Simulation summary

r2SCAN+rVV10, from the optical spectrum predicts that KCuTe2 (P4/nmm, no. 129) has an ωp,intra of 5.08 eV.

PBEsol, from the optical spectrum predicts that CaCu3Ga2 (Cmmm, no. 65) (wavelength: 555, thickness: 10) has an ωp,intra of 6.30 eV.

PBEsol, from the optical spectrum gives CaAuZn2P2 (P63/mmc, no. 194) (wavelength: 633, thickness: 10) an ωp,intra of 2.93 eV.

r2SCAN+rVV10, from the optical spectrum predicts that Na4H2Cl (R-3m, no. 166) has an ωp,intra of 2.31 eV.

PBE, from the optical spectrum predicts that Zr2InC MAX phase (P63/mmc, no. 194) (wavelength: 500, thickness: 10) has an ωp,intra of 3.66 eV.

r2SCAN, from the optical spectrum gives NbReSi (P-62m) an ωp,intra of 2.86 eV.

r2SCAN, from the optical spectrum gives LiCaGa (Pnma, no. 62) an ωp,intra of 2.26 eV.

r2SCAN, from the optical spectrum gives NaGeTe (P4/nmm) an ωp,intra of 3.62 eV.

r2SCAN+rVV10, from the optical spectrum predicts that NaBaPo3 (Cmcm, no. 63) has an ωp,intra of 4.81 eV.

r2SCAN, from the optical spectrum predicts that Mg2PdSb (Fm-3m) has an ωp,intra of 6.87 eV.

r2SCAN, from the optical spectrum gives NaLiIn5 (P4/mmm, no. 123) an ωp,intra of 7.18 eV.

r2SCAN, from the optical spectrum gives β-TiCl3 (P63/mcm, no. 193) an ωp,intra of 2.16 eV.

PBEsol, from the optical spectrum gives SrPd2As2 (I4/mmm, no. 139) (wavelength: 633, thickness: 10) an ωp,intra of 4.92 eV.

r2SCAN+rVV10, from the optical spectrum gives antiperovskite SrPt3P an ωp,intra of 3.69 eV.

r2SCAN, from the optical spectrum gives Zr3Ta2C5 (R-3m, no. 166) an ωp,intra of 5.16 eV.

PBEsol, from the optical spectrum predicts that FeNiP2 (P21/m) (wavelength: 633, thickness: 10) has an ωp,intra of 3.39 eV.